DFT results

## Zr2TaGe2 (P4/mbm), (100) surface, 6.9 Å film
r2SCAN results
electronic density of states near the Fermi level (within about 0.2 eV): 0.911 states/eV per atom

## monoclinic Sr2BiRhO6 (C2/m, monoclinic)
r2SCAN results
number of 6s electrons per bismuth atom in filled states: 1.1
Bi 6s-band center vs. VBM (occupied states): -9.93 eV
number of 6p electrons per bismuth atom in filled states: 1.2
Bi 6p-band center vs. VBM (occupied states): -5.55 eV
number of 4d electrons per rhodium atom in filled states: 7.2
Rh 4d-band center vs. VBM (occupied states): -2.62 eV